compound, space group, case, functional, result, lab value
Mn3RuS6, R-3, -, r2SCAN meta-GGA, ΔE_hull 126 meV per atom; energy of cohesion 4.14 eV atom⁻¹; DOS at the Fermi level 0.36 per eV per atom; unrenormalised electronic heat capacity coefficient 8.4 mJ/(mol K²); density 4.42 g/cm3, -
monoclinic Cu2HgSiTeS3, Cm, -, r2SCAN meta-GGA, vib. entropy (50 K) 48.0 J/(mol K); vib. entropy (100 K) 111.2 J/(mol K); vib. entropy (200 K) 210.4 J/(mol K); vib. entropy (298 K) 280.0 J/(mol K); vib. entropy (600 K) 412.8 J/(mol K); vib. entropy (1000 K) 512.8 J/(mol K), -
tetragonal ZrZn2Ge, I4/mmm, -, r2SCAN meta-GGA, ΔE_hull 103 meV per atom; energy of cohesion 3.48 eV atom⁻¹; DOS at the Fermi level 0.33 per eV per atom; unrenormalised electronic heat capacity coefficient 3.12 mJ/(mol K²); density 7.32 g/cm3, -
tetragonal spinel CuCr2O4, -, element: Cu, "r²SCAN+U, harmonic", high-to-low edge ratio of the lowest vibrational band gap in r2SCAN with a Hubbard U correction (1 if no gap exists) 1; r2SCAN+U ZPE 72.9 meV per atom; vibrational entropy at 298 K (r2SCAN+U) 114.8 J/(mol K); Cu-projected mean phonon frequency from r2SCAN+U 152 cm⁻¹; r2SCAN+U mean force constant of Cu 115 N/m; 1D u_rms(Cu) at 0 K (r2SCAN+U) 0.0488 angstrom, standard entropy 31 cal/(mol K) (298 K)
hexagonal ZrMnGe, P-62m, -, r2SCAN meta-GGA, ΔE_hull 0.0 meV per atom; energy of cohesion 4.98 eV atom⁻¹; DOS at the Fermi level 0.34 per eV per atom; unrenormalised electronic heat capacity coefficient 2.43 mJ/(mol K²); density 7.05 g/cm3, -
HoB2, P6/mmm, -, r2SCAN meta-GGA, ΔE_hull 0.0 meV per atom; DOS at the Fermi level 0.28 per eV per atom; unrenormalised electronic heat capacity coefficient 1.98 mJ/(mol K²); density 8.69 g/cm3, "density 8.72 g/cm³ (hexagonal, theoretical density)"
tetragonal TiPd3Zn2, P4/mmm, "(110) slab, t_film = 8.1 Å", PBEsol+DMFT, Sommerfeld coefficient 14.124 mJ/(mol K²), -
rhombohedral LaCu2Ag, R-3m, -, r2SCAN meta-GGA, ΔE_hull 77 meV per atom; energy of cohesion 3.78 eV atom⁻¹; DOS at the Fermi level 0.66 per eV per atom; unrenormalised electronic heat capacity coefficient 6.20 mJ/(mol K²); density 7.67 g/cm3, -